DFT results

HgZnSSe (P3m1, trigonal), under biaxial strain of -3% in the (10-10) plane | MACE-MPA-0+D3(BJ) (machine-learned potential) | E_strained − E_unstrained: 12.72 meV/atom | mean in-plane stress (negative in compression): -2.746 GPa
Y2SiMoO8 (I-4), -1.2% biaxial strain in the (001) plane | r²SCAN | E_strained − E_unstrained: 3.635 meV/atom | mean in-plane stress (negative in compression): -4.247 GPa
Al4CuCo2Ru (I4/mmm, tetragonal), under biaxial strain of -0.75% in the (001) plane | PET-OMat-S (machine-learned potential) | E_strained − E_unstrained: 0.846 meV/atom | mean in-plane stress (negative in compression): -1.462 GPa
AlInCaSe4 (I-4, tetragonal), under biaxial strain of +2% in the (100) plane | GGA-PBEsol | E_strained − E_unstrained: 2.900 meV/atom | mean in-plane stress (negative in compression): 0.843 GPa
SnSr2O4 (P21/c, monoclinic), -0.8% [010] uniaxial strain | SevenNet-0 (machine-learned potential) | E_strained − E_unstrained: 0.342 meV/atom | uniaxial tensile stress (negative in compression): -0.811 GPa
Al4C2SSe (I-4, tetragonal), shear strain of +1.8% between the [100] and [001] directions | TM | E_strained − E_unstrained: 1.486 meV/atom | shear stress τ: 1.690 GPa
CoNbSe2 (P-4m2, tetragonal), under biaxial strain of +3.6% in the (001) plane | rVV10 | E_strained − E_unstrained: 19.89 meV/atom | mean in-plane stress (negative in compression): 3.898 GPa
InNi3 (Pm-3m, cubic), shear strain of +1.5% between the [001] and [110] directions | PET-OMat-S (machine-learned potential) | E_strained − E_unstrained: 0.857 meV/atom | shear stress τ: 1.398 GPa
Te4As3PI4 (P3m1), +2.4% uniaxial strain along [1-100] | DFT-LDA | E_strained − E_unstrained: 3.064 meV/atom | uniaxial tensile stress (negative in compression): 1.424 GPa
Pt9NiMn2 (P-3m1, trigonal), +2.4% biaxial strain parallel to (0001), zero out-of-plane strain | PET-OMat-S (machine-learned potential) | E_strained − E_unstrained: 22.88 meV/atom | mean in-plane stress (negative in compression): 9.769 GPa
Ag2CdGeSe2Te2 (C2), +0.5% uniaxial strain along [010] | BLYP | E_strained − E_unstrained: 0.047 meV/atom | uniaxial tensile stress (negative in compression): 0.105 GPa
anatase TiO2 (I41/amd), -2% biaxial strain in the (001) plane | PET-OMat-S (machine-learned potential) | E_strained − E_unstrained: 7.899 meV/atom | mean in-plane stress (negative in compression): -5.140 GPa
Ga4NP3 (P3m1, trigonal), +1% [1-100] uniaxial strain | DFT-LDA | E_strained − E_unstrained: 0.638 meV/atom | uniaxial tensile stress (negative in compression): 1.264 GPa
Zr2Fe2Al (Immm), -3% uniaxial strain along [100] | SevenNet-l3i5 (machine-learned potential) | E_strained − E_unstrained: 4.448 meV/atom | uniaxial tensile stress (negative in compression): -2.781 GPa
ZnHgMgSe3 (P3m1, trigonal), under biaxial strain of -2% in the (11-20) plane | Hartree-Fock | E_strained − E_unstrained: 6.827 meV/atom | mean in-plane stress (negative in compression): -1.946 GPa
Ga4BAs5 (R3m, rhombohedral), -0.5% [11-20] uniaxial strain | r²SCAN | E_strained − E_unstrained: 0.209 meV/atom | uniaxial tensile stress (negative in compression): -0.639 GPa